First-principles data

DFT-PBEsol run on Y3BiO4Se2 [Amm2] finished: unit-cell volume (20 atoms) = 347.4 Å³
DFT-HSE06 run on Ta2Ti3Mn [R-3m] finished: unit-cell volume (hexagonal axes, Z = 3) = 287.1 Å³
MACE-MPA-0 (machine-learned potential) run on AlGa₂N₃ [P3m1] finished: volume of the unit cell = 67.97 Å³, number of formula units Z = 1
r²SCAN+rVV10 run on AuCo₃Sb₁₂ [R-3] finished: cell volume V (hexagonal axes) = 1170 Å³, number of atoms in the cell = 48
vdW-DF3-opt1 run on BiGaS₃ [P2₁/m] (remark: doubtful: it relaxed to a cell whose proportions differ from the given one's by over 8%) finished: conventional cell volume (Z = 2) = 233.7 Å³, volume per atom = 23.37 Å³
MACE-MPA-0 (machine-learned potential) run on KLaO₆Zr₂ [P4/mmm] finished: unit cell volume = 145.5 Å³, number of atoms in the cell = 10
DFT-r2SCAN run on Hf₂O₈TiW [C222] finished: unit-cell volume (24 atoms) = 312.4 Å³
r²SCAN+U run on Mn7Sn(PO4)12 [P1] finished: conventional cell volume (Z = 1) = 783.4 Å³